DFT results

r2SCAN run on intermetallic MoRh2Pt in Pmm2, +2.25% uniaxial strain along [010] finished: cell volume per atom = 14.6 A^3/atom
HSE06 run on MoO2 (molybdenum oxide) in Pa-3 finished: max. atomic spin moment ms = 1.933 μ_B
PBEsol run on MgHg2Zn3S6 (magnesium mercury zinc sulfide) in P3m1 finished: electron band mass = 0.12 m₀
PBEsol run on HfTaNbC2 (hafnium tantalum niobium carbide) in Imm2 finished: cell volume per atom = 13.5 A^3/atom
HSE06 + spin-orbit coupling run on Ru2NbAl in Fm-3m, holes finished: thermopower S with 1e+18 carriers/cm³ at 600 K = -11 μV/K, thermopower S with 1e+19 carriers/cm³ at 600 K = 217 μV/K, thermopower S with 1e+20 carriers/cm³ at 600 K = 192 μV/K, thermopower S with 1e+21 carriers/cm³ at 600 K = 74 μV/K
a dielectric-dependent hybrid + spin-orbit coupling run on Ca0.5Pb0.5Sn0.75Ti0.25O3/KTa0.75Nb0.25O3 heterojunction, coherently strained to (001)-oriented KTa0.75Nb0.25O3 finished: VBM of the first layer relative to the second layer = 0.829 eV, calculated Eg(first layer) = 3.773 eV, calculated Eg(second layer) = 3.450 eV
r²SCAN with HSE06 band edges run on Ba2InGaO5 (barium indium gallium oxide) in Imma, In antisite on the Ba site (InBa) finished: number of unpaired electrons in the +1 charge state = 0.00, number of unpaired electrons in the 0 charge state = 1, number of unpaired electrons in the -1 charge state = 0.00
r2SCAN run on AlInF4 (aluminum indium fluoride) in C2/c finished: ε∞ (isotropic average) = 3.297, direction-averaged n(0) = 1.816
r2SCAN run on Sc6MgSb2 (scandium magnesium antimonide) in P-62m, Sb-121 Mossbauer data finished: antimony isomer shift referenced to InSb = 1.75 mm/s, electric quadrupole interaction parameter eQV_zz for antimony = -0.97 mm/s, EFG Vzz (Sb) = 2.21 ×10²¹ V/m², Sb quadrupolar asymmetry parameter ηQ = 0.00
the relaxation of a second structure type (r²SCAN) run on zinc-blende MnSe finished: Eg(rock salt) − Eg(starting phase) at the DFT level = -0.69 eV, ΔV/V for the transformation to the NaCl-type structure = -20.0 %
PBEsol with the gap of HSE06, with independent particles run on Zn2ZrTiN4 (zinc zirconium titanium nitride) in P3m1, gap: HSE06, wavelength: 248, period: 100, width: 30, height: 150 finished: refractive index n of the film at 248 nm = 2.71, Im(ñ) of the film at 248 nm = 1.80
r2SCAN run on intermetallic TiCr2 in Fd-3m, (111) surface plane, Ti-terminated, with Cr beneath and, on the other side, terminated by 3 Cr, with Ti beneath finished: mean specific surface energy = 3.41 J/m^2, mean surface stress (fxx + fyy)/2 (tension positive) = 1.8 N/m
r2SCAN run on Ca5Zn3 in I4/mcm (remark: has imaginary modes; without LO-TO splitting) finished: maximum zone-center phonon frequency (no LO-TO splitting) = 183 cm⁻¹
r²SCAN+rVV10 shifted to the HSE06 gap run on Ba5PdSe4 (barium palladium selenide) in I4/mmm finished: calculated E_onset − Eg = 0.00 eV, threshold energy for direct absorption of 10 per micrometer = 2.18 eV, direct absorption coefficient at 589 nm = 7.7 per μm, theoretical maximum power conversion efficiency of a 0.5 μm thick solar cell from direct absorption = 24.2 %
PET-OMat-S (machine-learned potential) run on intermetallic WMoPt2 in P4/mmm, on the lattice of WMoRh2 finished: wavenumber of the lowest-lying optical phonon at the Brillouin zone centre (negative if imaginary) = 103.7 cm⁻¹
r2SCAN run on SrRu2Ge2 (strontium ruthenium germanide) in I4/mmm finished: EFG Vzz (Sr) = -8.77 ×10²¹ V/m², Sr quadrupolar asymmetry parameter ηQ = 0.00, abs(CQ) for Sr = 64.7 MHz, Sr NQR frequency ν_NQR (highest line) = 10.8 MHz, EFG Vzz (Ru) = 6.74 ×10²¹ V/m², Ru quadrupolar asymmetry parameter ηQ = 0.00